## orthorhombic In<sub>3</sub>Al<sub>2</sub>N<sub>5</sub> (Pna2<sub>1</sub>, #33)
r2SCAN results
ΔE vs. competing phases: 16 meV/atom

## tetragonal Cs<sub>2</sub>Ba<sub>4</sub>Sc<sub>20</sub>Hf<sub>2</sub>Ge<sub>6</sub>N<sub>17</sub> (I4/mmm, #139)
r2SCAN results
ΔE vs. competing phases: 100 meV/atom
electronic DOS g(E<sub>F</sub>): 0.13 per eV per atom

## hexagonal Fe<sub>2</sub>Co<sub>2</sub>GaTe (P-6, #174)
r2SCAN results
ΔE vs. competing phases: 325 meV/atom
electronic DOS g(E<sub>F</sub>): 0.30 per eV per atom